PdTa₂ (I4/mcm) by DFT-PBEsol => cell volume (12 atoms) 203.9 Å³, volume per atom 16.99 Å³
molybdenum borocarbide (Cmcm) by DFT-r2SCAN => cell volume (Z = 4) 165.3 Å³, volume per atom 10.33 Å³
HfSi₂Ti (P2₁/m) by DFT (LDA) => unit-cell volume (8 atoms) 123.0 Å³
AuGeNd (P6₃mc) by DFT-r2SCAN => unit cell volume (Z = 2) 136.4 Å³
Hf2Zr4Pb2SnC4 (P-6m2) by DFT-r2SCAN => cell volume V (13 atoms) 228.0 Å³
Co₅Fe₇Ni₂ (Cmmm) by MACE-MPA-0 (machine-learned potential) => unit cell volume 327.2 Å³, number of formula units Z 2, volume per atom 11.69 Å³
C₂Sc₂Ta (C2/c) by PET-OMat-S (machine-learned potential) => unit cell volume 295.7 Å³, number of atoms in the cell 20, volume per atom 14.79 Å³
chalcopyrite silver gallium selenide by DFT-r2SCAN => conventional cell volume (16 atoms) 398.1 Å³
S₂SeSn₄Te (Pm) by r2SCAN+rVV10 => volume of the unit cell 220.1 Å³, number of formula units Z 1, volume per atom 27.52 Å³
AsC₂Nb₄P (P-6m2) by DFT-r2SCAN => cell volume V 112.1 Å³, number of formula units Z 1, volume per atom 14.01 Å³
CMo₇S₁₆ (Cm) by r2SCAN+D4 => conventional cell volume 867.4 Å³, number of formula units Z 2
lithium hexafluorosilicate (P321) by DFT-r2SCAN => unit cell volume (Z = 3) 260.0 Å³, volume per atom 9.630 Å³
S (I4/mmm) by r2SCAN+D3(BJ) => volume of the unit cell (4 atoms) 88.22 Å³
Ge₄Si (Imma) by GFN1-xTB (tight binding) => unit-cell volume 477.5 Å³, number of atoms in the cell 20, volume per atom 23.88 Å³
Cs2KYH6 (R-3m) by DFT-r2SCAN => cell volume V (hexagonal axes, 60 atoms) 1418 Å³, volume per atom 23.63 Å³
CaNi2Sb2 (C2/m) by DFT-r2SCAN => conventional cell volume 202.0 Å³, number of formula units Z 2, volume per atom 20.20 Å³